Simulation summary

formula, space group, functional, remark, result
Cd2RbCsBr6, Fm-3m, AM05, -, cell volume V 1367 Å³; number of formula units Z 4; volume per atom 34.17 Å³
PdK2Se2, Immm, r2SCAN+D3(BJ), -, cell volume V (10 atoms) 263.1 Å³; volume per atom 26.31 Å³
WC-type vanadium(III) nitride, P-6m2, PBEsol, -, cell volume V (2 atoms) 16.71 Å³
Si8Ge7C, F-43m, PBEsol, -, cell volume V (64 atoms) 1267 Å³
gamma-trigermanium tetranitride, Fd-3m, r2SCAN, -, cell volume V (Z = 8) 556.2 Å³; volume per atom 9.932 Å³
Ga2AlP3, I-4m2, PBEsol, -, cell volume V (12 atoms) 242.6 Å³; volume per atom 20.22 Å³
Al4N3P, P3m1, r2SCAN+SOC, -, cell volume V 99.79 Å³; number of atoms in the cell 8
chalcopyrite silver aluminum diselenide, -, PBEsol, -, cell volume V 385.5 Å³; number of atoms in the cell 16
Rh3Ti2Zr3, Immm, r2SCAN, -, cell volume V 279.8 Å³; number of formula units Z 2; volume per atom 17.49 Å³
ZnCu2Re, P4/mmm, MACE-MPA-0 (machine-learned potential), -, cell volume V 52.54 Å³; number of atoms in the cell 4; volume per atom 13.13 Å³
Sn5Ge4C3, Cm, HSEsol, -, cell volume V (24 atoms) 482.0 Å³
Si2Mo2CN, Cmmm, MACE-MPA-0 (machine-learned potential), doubtful: it relaxed to a cell whose proportions differ from the given one's by over 8%, cell volume V (12 atoms) 137.6 Å³